Computed values

monoclinic BaSr3SiI4 (C2/m) by HSE06, on r²SCAN's cells → HSE06 gap's slope with the logarithm of the volume 3.09 eV, HSE06 gap's slope with pressure -192.1 meV per GPa